Calculated properties

## NbRu₂ (space group P6̄m2)
vdW-DF3-opt2 results
density of states within about 0.2 eV of the Fermi level: 1.065 states/eV per atom

## (010) Sr₂Ni₂Sn₂N surface (space group C2/m), slab thickness = 4.2 Å
r2SCAN meta-GGA results
work function: 2.85 eV

## (110) rocksalt lanthanum monosulfide surface, top layer a half-occupied layer of LaS, then LaS
r²SCAN+rVV10 results
outer atoms move out from slab middle (La): -0.28 Å
outer atoms move out from slab middle (S): 0.04 Å

## Zn₄Ga₉Al₁₁ (space group Cmmm)
r2SCAN meta-GGA results
absorption of a small sphere in water (400 to 700 nm): 2.9 μm²/μm³
absorption of a small sphere in water (700 to 1350 nm): 0.84 μm²/μm³